DFT results

formula, space group, method, result, experiment
C8N4S8, P-1, r²SCAN+D4, density 2.06 g/cm³; energy above competing phases 262 meV/atom, -
CrInF5, P-1, r²SCAN+U+rVV10, density 4.33 g/cm³; energy above competing phases 89 meV/atom, -
PtMg2Si, P6_3/mmc, r²SCAN+rVV10, density 6.74 g/cm³; energy above competing phases -17 meV/atom; cohesive energy 4.29 eV/atom; states at Fermi level 0.20 per eV per atom, -
Ti3O, P-31c, r²SCAN+rVV10, density 4.94 g/cm³; cohesive energy 5.96 eV/atom; states at Fermi level 0.52 per eV per atom, -
Ru5WTa2B2, P4/mbm, r²SCAN, density 13.63 g/cm³; cohesive energy 7.23 eV/atom; states at Fermi level 0.23 per eV per atom, -
BiHgBaK, F-43m, GGA-PBE, density 6.39 g/cm³; cohesive energy 2.00 eV/atom, -
Mn2CdO3, Imm2, r²SCAN+U, density 5.26 g/cm³; energy above competing phases 45 meV/atom, -
CaCu3O4, Pm-3n, r²SCAN, density 5.74 g/cm³; energy above competing phases -17 meV/atom; cohesive energy 4.54 eV/atom, -
Rb4Zr3Se14, C2/c, r²SCAN+rVV10, density 4.45 g/cm³; energy above competing phases 15 meV/atom; cohesive energy 4.00 eV/atom, -
Fe5CoO8, F-43m, r²SCAN+U, density 5.09 g/cm³; energy above competing phases 13 meV/atom, -
FeTe (ferrous telluride), Cmme, r²SCAN+rVV10, density 6.06 g/cm³; energy above competing phases -25 meV/atom; cohesive energy 3.82 eV/atom, "FeTe (P4/nmm): density 6.8 g/cm³, cohesive energy 650 kJ/mol, or 3.37 eV per atom (heats of formation)"
Ru2SrSi2, I4/mmm, r²SCAN, density 6.26 g/cm³; energy above competing phases 23 meV/atom; cohesive energy 5.48 eV/atom; states at Fermi level 0.36 per eV per atom, -
Pd2In3, P-3m1, r²SCAN, density 9.27 g/cm³; energy above competing phases -38 meV/atom; cohesive energy 3.63 eV/atom; states at Fermi level 0.27 per eV per atom, -
Sc2CCl2, R-3m, r²SCAN, density 3.07 g/cm³; energy above competing phases -61 meV/atom; cohesive energy 5.48 eV/atom, -
CdZrF6, R-3, r²SCAN, density 3.90 g/cm³; cohesive energy 4.94 eV/atom, -
W2Cr2Sr4O11, I4/mmm, r²SCAN, density 6.83 g/cm³; cohesive energy 5.90 eV/atom; states at Fermi level 0.20 per eV per atom, -
ScNaP2Se6, P2/c, r²SCAN, density 3.70 g/cm³; energy above competing phases 27 meV/atom; cohesive energy 3.52 eV/atom, -
RhCoNb2B2, P2_1/m, r²SCAN, density 8.83 g/cm³; cohesive energy 6.46 eV/atom; states at Fermi level 0.69 per eV per atom, -
NiRu2Al3, P-3m1, GGA-PBEsol, density 7.465 g/cm³; mean distance to the nearest neighbour 2.517 Å; lattice constant a 4.160 Å; lattice constant c 5.072 Å; mean distance from Ru to its 8 nearest neighbours 2.543 Å; mean distance from Ni to its 8 nearest neighbours 2.546 Å, -
Zr2LiN3, C2/m, r²SCAN, density 5.45 g/cm³; cohesive energy 6.21 eV/atom, -
VBr3 (vanadium tribromide), P6_3/mcm, r²SCAN+U+rVV10, density 4.26 g/cm³; energy above competing phases 34 meV/atom, VBr3 (R-3): density 4.41 g/cm³ (X-ray density)
Fe2O3·5H2O, C2, r²SCAN+rVV10, density 2.44 g/cm³; energy above competing phases 97 meV/atom; cohesive energy 3.94 eV/atom, -
Na2MnP, Cmcm, r²SCAN, density 2.26 g/cm³; energy above competing phases 32 meV/atom; cohesive energy 2.69 eV/atom; states at Fermi level 0.15 per eV per atom, -
RbCd4Sb3, P4/mmm, r²SCAN+rVV10, density 6.06 g/cm³; energy above competing phases 2 meV/atom; cohesive energy 2.06 eV/atom; states at Fermi level 0.06 per eV per atom, -